DFT results

A Nb interstitial in tetragonal NbYO4 was studied in HSE, where its transition level above valence band (+1/0) equals 4.30 eV, its transition level below conduction band (+1/0) equals 1.16 eV, its transition level above valence band (0/-1) equals 4.51 eV and its transition level below conduction band (0/-1) equals 0.95 eV.
Nb4Fe2BaO14 (P-1) was studied in r²SCAN+U, where its mean Bader basin volume (Ba) equals 27.0 Å³, its mean Bader basin volume (Fe) equals 7.6 Å³, its mean Bader basin volume (Nb) equals 11.3 Å³ and its mean Bader basin volume (O) equals 17.0 Å³.
CuNi5Ge2 (R-3m) was studied in GGA-PBEsol (remark: without LO-TO splitting), where its highest zone-center phonon frequency equals 260 cm-1.
Within GGA-PBEsol, NaAuS (Cmcm) is found to have a hole mass (harmonic mean over directions) of 0.722 m_e, a shear modulus (Hill average) of 8.05 GPa, a Young's modulus (Hill average) of 21.54 GPa, a Poisson's ratio (Hill average) of 0.339 and a longitudinal speed of sound in a polycrystal of 2.320 km/s.
Within r²SCAN, Mn5Nb4Ta (P4/mmm) is found to have a permittivity at 633 nm (ε1) of 21 and a permittivity at 633 nm (ε2) of 45.
Within r²SCAN, Mg3IrCu2 (P-3m1) is found to have a nearest neighbours (Mg–Cu) of 2.63 Å and a nearest neighbours (Mg–Ir) of 2.67 Å.
TiGe2O6 (P42/mnm) was studied in r²SCAN+U+rVV10, where its density equals 5.53 g/cm³ and its energy above competing phases equals 28 meV/atom.
CaRuGa2 (P4/mmm) was studied in HSE, where its lowest optical phonon at the zone centre (negative if imaginary) equals 143.2 cm⁻¹.
CuVS2 (P63/mmc) was studied in r²SCAN with spin–orbit coupling, where its magnetic anisotropy constant equals -0.044 MJ/m³ and its magnetic anisotropy energy equals -0.018 meV per magnetic atom.
Ti2MgC (R-3m) was studied in PET-OMAD-S (machine-learned potential), where its volume equals 15.0 Å³/atom.
Within v2-sregTM, Sr3Al2Sn4 (C2/m) is found to have a density of states within about 0.2 eV of the Fermi level of 0.108 states/eV per atom.
SnTa2Hf (P21/m) was studied in r²SCAN, where its absorption of a small sphere in water (400 to 700 nm) equals 14 μm²/μm³ and its absorption of a small sphere in water (700 to 1350 nm) equals 5.4 μm²/μm³.